Computed values

formula	symmetry	system	method	remark	result
Be1 Mg1 P4 Si2	I-4, no. 82	carbon-for-phosphorus substitution, at the allowed chemical potentials that minimize its formation energy	r²SCAN with HSE06 band edges	further charges may be stable	formation energy with Fermi level at valence band top (charge +1) 2.79 eV; formation energy with Fermi level at valence band top (charge 0) 2.77 eV; formation energy with Fermi level at valence band top (charge -1) 3.03 eV
Ag2 Si1 Te4 Zn1	I-4, no. 82	missing silicon atom, at the allowed chemical potentials that minimize its formation energy	r²SCAN+rVV10 with HSE06 band edges	further charges may be stable	formation energy with Fermi level at valence band top (charge +2) 1.79 eV; formation energy with Fermi level at valence band top (charge +1) 2.18 eV; formation energy with Fermi level at valence band top (charge 0) 2.37 eV; formation energy with Fermi level at valence band top (charge -2) 3.38 eV; formation energy with Fermi level at valence band top (charge -3) 4.57 eV; formation energy with Fermi level at valence band top (charge -4) 6.18 eV
Ag3NbSe2S2	Cmm2	Ag on Nb's site, in the growth that favours it most	r²SCAN+rVV10 with HSE06 band edges	further charges may be stable	formation energy with Fermi level at valence band top (charge +1) 2.11 eV; formation energy with Fermi level at valence band top (charge 0) 2.42 eV; formation energy with Fermi level at valence band top (charge -1) 3.38 eV; formation energy with Fermi level at valence band top (charge -2) 5.15 eV; formation energy with Fermi level at valence band top (charge -3) 7.01 eV; formation energy with Fermi level at valence band top (charge -4) 9.82 eV
scheelite-type strontium chromate	-	thulium-for-strontium substitution, at the allowed chemical potentials that minimize its formation energy	r²SCAN with HSE06 band edges	further charges may be stable	formation energy with Fermi level at valence band top (charge +1) -2.04 eV; formation energy with Fermi level at valence band top (charge 0) 0.81 eV
Cu2 O14 Sr9 Zn4	C2/m, no. 12	magnesium-for-copper substitution, at the allowed chemical potentials that minimize its formation energy	r²SCAN with HSE06 band edges	further charges may be stable	formation energy with Fermi level at valence band top (charge +1) 0.49 eV; formation energy with Fermi level at valence band top (charge 0) 4.00 eV; formation energy with Fermi level at valence band top (charge -1) 7.50 eV
chalcopyrite zinc silicon phosphide	-	zinc-on-silicon antisite defect, at the allowed chemical potentials that minimize its formation energy	r²SCAN with HSE06 band edges	-	formation energy with Fermi level at valence band top (charge 0) 2.06 eV; formation energy with Fermi level at valence band top (charge -1) 2.25 eV; formation energy with Fermi level at valence band top (charge -2) 2.87 eV
Al7 B1 N8	Cm, no. 8	sodium-for-boron substitution, at the allowed chemical potentials that minimize its formation energy	r²SCAN with HSE06 band edges	further charges may be stable	formation energy with Fermi level at valence band top (charge 0) 1.91 eV; formation energy with Fermi level at valence band top (charge -1) 3.28 eV; formation energy with Fermi level at valence band top (charge -2) 5.00 eV
Al1 As1 Se1 Zn1	R3m, no. 160	aluminum-on-zinc antisite defect, at the allowed chemical potentials that minimize its formation energy	r²SCAN with HSE06 band edges	-	formation energy with Fermi level at valence band top (charge +1) -1.10 eV; formation energy with Fermi level at valence band top (charge 0) 1.30 eV; formation energy with Fermi level at valence band top (charge -1) 4.00 eV
CuAu-ordered InGaP2	P-4m2	P on Ga's site, in the growth that favours it most	r²SCAN with HSE06 band edges	-	formation energy with Fermi level at valence band top (charge +2) 0.10 eV; formation energy with Fermi level at valence band top (charge +1) 0.92 eV; formation energy with Fermi level at valence band top (charge 0) 1.94 eV; formation energy with Fermi level at valence band top (charge -1) 3.62 eV; formation energy with Fermi level at valence band top (charge -2) 5.71 eV
In8As7P	F-43m	interstitial H, in the growth that favours it most	r²SCAN+rVV10 with HSE06 band edges	-	formation energy with Fermi level at valence band top (charge +1) 0.97 eV; formation energy with Fermi level at valence band top (charge 0) 1.50 eV
Ag1 Ba1 F1 Te1	P4/nmm, no. 129	missing fluorine atom, at the allowed chemical potentials that minimize its formation energy	r²SCAN+rVV10 with HSE06 band edges	-	formation energy with Fermi level at valence band top (charge +1) 0.44 eV; formation energy with Fermi level at valence band top (charge 0) 1.93 eV; formation energy with Fermi level at valence band top (charge -1) 4.49 eV
palmierite-type barium phosphate	-	missing oxygen atom, 18h site at (0.15, 0.85, 0.57), under the most favorable growth conditions for the defect	r²SCAN with HSE06 band edges	further charges may be stable	formation energy with Fermi level at valence band top (charge +2) -4.97 eV; formation energy with Fermi level at valence band top (charge +1) -1.67 eV; formation energy with Fermi level at valence band top (charge 0) 1.00 eV
magnesium sulfate	Cmcm, no. 63	oxygen self-interstitial, at the allowed chemical potentials that minimize its formation energy	r²SCAN with HSE06 band edges	-	formation energy with Fermi level at valence band top (charge +1) 2.39 eV; formation energy with Fermi level at valence band top (charge 0) 3.75 eV; formation energy with Fermi level at valence band top (charge -1) 8.36 eV; formation energy with Fermi level at valence band top (charge -2) 12.38 eV
silver tetrachloroaurate	C2/c, no. 15	gold-on-silver antisite defect, chemical potentials set by the host's decomposition products	r²SCAN+rVV10 with HSE06 band edges	-	formation energy with Fermi level at valence band top (charge +1) 0.13 eV; formation energy with Fermi level at valence band top (charge 0) 0.63 eV; formation energy with Fermi level at valence band top (charge -1) 2.74 eV
Ca4 N4 Si1	P2_1/c, no. 14	silicon self-interstitial, at the allowed chemical potentials that minimize its formation energy	r²SCAN with HSE06 band edges	further charges may be stable	formation energy with Fermi level at valence band top (charge -2) 8.37 eV
natrotantite (Na2Ta4O11)	-	nitrogen-for-oxygen substitution, Wyckoff site 18e at 0.75, 0, 0.25, growth conditions giving the lowest defect formation energy	r²SCAN with HSE06 band edges	further charges may be stable	formation energy with Fermi level at valence band top (charge +3) -3.29 eV; formation energy with Fermi level at valence band top (charge +2) -2.09 eV; formation energy with Fermi level at valence band top (charge +1) 0.06 eV; formation energy with Fermi level at valence band top (charge 0) 2.35 eV; formation energy with Fermi level at valence band top (charge -1) 4.37 eV